First-principles data

According to r2SCAN+rVV10, InYBa2S5 [No. 36] (at 600 K) has a median speed (heat carriers along the worst direction) of 1.6 km/s and a median lifetime (heat carriers along the worst direction) of 7.9 ps.

According to r²SCAN, Ta2EuO6 [No. 123] has a resistivity times mean free path along worst axis of 317 ×10⁻¹⁶ Ω m².